When V5SiC2 (No. 140) is calculated with r2SCAN meta-GGA, the energy above the hull (EAH) is 16 meV/atom, the crystal binding energy relative to isolated atoms is 6.02 eV/atom, the Fermi-level density of states is 0.39 per eV per atom, the unrenormalized Sommerfeld coefficient γ0 is 7.36 mJ/(mol K²) and the volumetric mass density is 6.01 g/cm³.
When CrAg3Se4 (No. 215) is calculated with PBEsol+DMFT, the Sommerfeld constant is 57.208 mJ/(mol K²).
We ran r2SCAN meta-GGA on Y3Co3Al (Cmcm) and found that its energy above the hull (EAH) is 7 meV/atom, its crystal binding energy relative to isolated atoms is 4.53 eV/atom, its Fermi-level density of states is 0.54 per eV per atom, its unrenormalized Sommerfeld coefficient γ0 is 8.96 mJ/(mol K²) and its volumetric mass density is 5.72 g/cm³.
When NbPN3 (No. 38) is calculated with r2SCAN meta-GGA, the energy above the hull (EAH) is 61 meV/atom, the crystal binding energy relative to isolated atoms is 5.57 eV/atom, the Fermi-level density of states is 0.14 per eV per atom, the unrenormalized Sommerfeld coefficient γ0 is 1.70 mJ/(mol K²) and the volumetric mass density is 3.99 g/cm³.
When TiRuIr6 (No. 123) is calculated with r2SCAN meta-GGA, the energy above the hull (EAH) is 39 meV/atom, the crystal binding energy relative to isolated atoms is 7.09 eV/atom, the Fermi-level density of states is 0.79 per eV per atom, the unrenormalized Sommerfeld coefficient γ0 is 14.88 mJ/(mol K²), the volumetric mass density is 19.06 g/cm³ and the E_form (SOC) is -0.376 eV/atom.
When Y5In2O2 (No. 74) is calculated with r2SCAN, harmonic, the upper-to-lower edge frequency ratio of the lowest phonon band gap (r2SCAN, 1 if no gap) is 1.28, the phonon zero-point energy computed with the r2SCAN functional is 32.5 meV/atom and the vibrational entropy S_vib at 298 K (r2SCAN) is 314.1 J/(mol K).
We ran PBEsol+DMFT at 600 K with a fixed double counting on MoNi4As2 (P42/mnm) and found that its smaller of the magnetic-ion shares of the valence and conduction band edge states in DMFT, taken as 0 when no gap exists or a wide band sets it is 0.00 % and its electronic heat capacity coefficient by DMFT is 12.32 mJ/(mol K²).
We ran r2SCAN meta-GGA on Mn2GaN (No. 194) and found that its energy above the hull (EAH) is 35 meV/atom, its crystal binding energy relative to isolated atoms is 3.94 eV/atom, its Fermi-level density of states is 0.43 per eV per atom, its unrenormalized Sommerfeld coefficient γ0 is 4.00 mJ/(mol K²) and its volumetric mass density is 6.71 g/cm³.
When Zr3CoBi (No. 11) is calculated with r2SCAN meta-GGA, the energy above the hull (EAH) is 56 meV/atom, the crystal binding energy relative to isolated atoms is 5.15 eV/atom, the Fermi-level density of states is 0.72 per eV per atom, the unrenormalized Sommerfeld coefficient γ0 is 8.45 mJ/(mol K²), the volumetric mass density is 8.47 g/cm³ and the E_form (SOC) is -0.319 eV/atom.
When Ca3FeRhO6 (R-3c) is calculated with r2SCAN+U, the CV,m at 50 K is 24 J/(mol K), the CV,m at 100 K is 91 J/(mol K), the CV,m at 200 K is 180 J/(mol K), the CV,m at 298 K is 220 J/(mol K), the CV,m at 600 K is 258 J/(mol K) and the CV,m at 1000 K is 268 J/(mol K).
When SrIrNi (Imma) is calculated with PBEsol+DMFT, the Sommerfeld constant is 7.539 mJ/(mol K²).
When Nb2Co7 (C2/m) (-1.6% biaxial strain in the (100) plane) is calculated with PBEsol+DMFT, the Sommerfeld constant is 57.852 mJ/(mol K²).
When FeB (No. 63) is calculated with PBEsol+DMFT, the Sommerfeld constant is 29.14 mJ/(mol K²). As measured, FeB (Pnma) has a Sommerfeld coefficient of 10.33 mJ/(mol K²).
We ran r2SCAN meta-GGA on the Pt3Sn intermetallic and found that its volume change relative to the constituent elements is -11.2 %, its ΔfH is -164.0 kJ/mol and its E(compound) − E(competing phases) is -34.8 kJ/mol.
We ran r2SCAN+rVV10 on Sr5SeS4 (No. 12) and found that its S_vib(50 K) is 33 J/(mol K), its S_vib(100 K) is 118 J/(mol K), its S_vib(200 K) is 256 J/(mol K), its S_vib(298 K) is 348 J/(mol K), its S_vib(600 K) is 518 J/(mol K) and its S_vib(1000 K) is 644 J/(mol K).
When TiNi4Ga (No. 12) is calculated with r2SCAN meta-GGA, the energy above the hull (EAH) is 90 meV/atom, the crystal binding energy relative to isolated atoms is 4.71 eV/atom, the Fermi-level density of states is 0.54 per eV per atom, the unrenormalized Sommerfeld coefficient γ0 is 7.62 mJ/(mol K²) and the volumetric mass density is 8.34 g/cm³.
When Sr5Pb4 (No. 62) is calculated with r2SCAN meta-GGA, the energy above the hull (EAH) is 29 meV/atom, the crystal binding energy relative to isolated atoms is 2.94 eV/atom, the Fermi-level density of states is 0.70 per eV per atom, the unrenormalized Sommerfeld coefficient γ0 is 14.76 mJ/(mol K²), the volumetric mass density is 6.21 g/cm³ and the E_form (SOC) is -0.740 eV/atom.
When Sr3MgSi2O8 (No. 15) is calculated with r2SCAN meta-GGA, the S_vib(50 K) is 21 J/(mol K), the S_vib(100 K) is 77 J/(mol K), the S_vib(200 K) is 190 J/(mol K), the S_vib(298 K) is 283 J/(mol K), the S_vib(600 K) is 484 J/(mol K) and the S_vib(1000 K) is 651 J/(mol K). In the lab, Sr3MgSi2O8 (P21/c) shows a standard entropy of 75.84 cal/(mol K) (298 K).
When a (101) film of La3Ti2N6 (about 8 Å thick (on the ordered crystal's own axes), with Cr for the outermost Ti) is calculated with PBEsol+DMFT, the Sommerfeld constant is 40.54 mJ/(mol K²).
When Sr3Zn2P4 (C2/m) is calculated with r2SCAN meta-GGA, the energy above the hull (EAH) is 2 meV/atom, the crystal binding energy relative to isolated atoms is 3.45 eV/atom, the Fermi-level density of states is 0.05 per eV per atom, the unrenormalized Sommerfeld coefficient γ0 is 1.08 mJ/(mol K²) and the volumetric mass density is 4.17 g/cm³.
We ran PET-MAD, harmonic, on a structure that the potential relaxed and DFT didn't on InWO3 (P-1) and found that its upper edge divided by lower edge of the lowest-frequency gap in the phonon spectrum computed with a machine-learning force field (1 without a gap) is 1.1, its vibrational zero-point energy calculated with a machine learning force field is 61.7 meV/atom and its harmonic lattice entropy at 298 K from ML force field phonons is 108.0 J/(mol K).
When Dy (No. 229) is calculated with r2SCAN meta-GGA, the Fermi-level density of states is 2.20 per eV per atom, the unrenormalized Sommerfeld coefficient γ0 is 5.18 mJ/(mol K²) and the volumetric mass density is 8.44 g/cm³. Experiment gives it a density of 8.23 g/cm³ (β bcc, 1654 K). Experiment gives Dy (P63/mmc) a Sommerfeld coefficient of 4.5 mJ/(mol K²).
We ran r2SCAN meta-GGA on Y5Ag4Au (No. 123) and found that its energy above the hull (EAH) is 4 meV/atom, its crystal binding energy relative to isolated atoms is 4.00 eV/atom, its Fermi-level density of states is 0.55 per eV per atom, its unrenormalized Sommerfeld coefficient γ0 is 12.9 mJ/(mol K²), its volumetric mass density is 7.53 g/cm³ and its E_form (SOC) is -0.453 eV/atom.
We ran r2SCAN meta-GGA on La6YAg5 (No. 65) and found that its energy above the hull (EAH) is 70 meV/atom, its crystal binding energy relative to isolated atoms is 3.67 eV/atom, its Fermi-level density of states is 0.78 per eV per atom, its unrenormalized Sommerfeld coefficient γ0 is 22.2 mJ/(mol K²) and its volumetric mass density is 7.04 g/cm³.
When Fe13Si2 (No. 12) is calculated with r2SCAN meta-GGA, the energy above the hull (EAH) is 0.0 meV/atom, the crystal binding energy relative to isolated atoms is 4.80 eV/atom, the Fermi-level density of states is 0.52 per eV per atom, the unrenormalized Sommerfeld coefficient γ0 is 18.4 mJ/(mol K²) and the volumetric mass density is 7.53 g/cm³.
We ran PBEsol+DMFT on a (001)-oriented surface of YNiGa2 (No. 63) (6.6 Å thick) and found that its Sommerfeld constant is 11.188 mJ/(mol K²).
When γ-CoV2O6 is calculated with r2SCAN+U, the S_vib(50 K) is 6.3 J/(mol K), the S_vib(100 K) is 32.4 J/(mol K), the S_vib(200 K) is 98.1 J/(mol K), the S_vib(298 K) is 155.7 J/(mol K), the S_vib(600 K) is 286.2 J/(mol K) and the S_vib(1000 K) is 393.3 J/(mol K).
When Ti4GaC3 MAX phase is calculated with PBEsol+DMFT at 600 K with a fixed double counting, the smaller of the magnetic-ion shares of the valence and conduction band edge states in DMFT, taken as 0 when no gap exists or a wide band sets it is 0.00 % and the electronic heat capacity coefficient by DMFT is 4.88 mJ/(mol K²).
We ran r2SCAN meta-GGA on Fe (No. 225) (remark: doubtful) and found that its average linear CTE at 300 K is 9.241 ×10⁻⁶ K⁻¹, its macroscopic Grüneisen parameter at 300 K is 2.183, its isobaric heat capacity at 300 K is 24.36 J/(mol K) and its entropy at 298.15 K is 26.69 J/(mol K). Experiment gives Fe (Im-3m) a Grüneisen parameter of 1.6 (derived from expansion, compressibility and heat capacity). Experiment gives Fe (bcc, Im-3m) a linear thermal expansion coefficient of 12 10⁻⁶/K (298 K) and a heat capacity of 25 J/(mol K) (293 K). Experiment gives Fe (α, Im-3m) a standard entropy of 6.52 cal/(mol K) (298 K).
When Sr8As5P (No. 82) is calculated with r2SCAN+rVV10, the energy above the hull (EAH) is 49 meV/atom, the crystal binding energy relative to isolated atoms is 3.76 eV/atom, the Fermi-level density of states is 0.88 per eV per atom, the unrenormalized Sommerfeld coefficient γ0 is 29.1 mJ/(mol K²) and the volumetric mass density is 4.45 g/cm³.
We ran PBEsol+DMFT on SrTi2Pt2 (No. 139) (lattice parameters set to SrZr2Pt2 values) and found that its Sommerfeld constant is 11.210 mJ/(mol K²).
When BaY4S6 (No. 63) is calculated with r2SCAN meta-GGA, the energy above the hull (EAH) is 25 meV/atom, the crystal binding energy relative to isolated atoms is 5.68 eV/atom, the Fermi-level density of states is 0.31 per eV per atom, the unrenormalized Sommerfeld coefficient γ0 is 8.0 mJ/(mol K²) and the volumetric mass density is 4.30 g/cm³.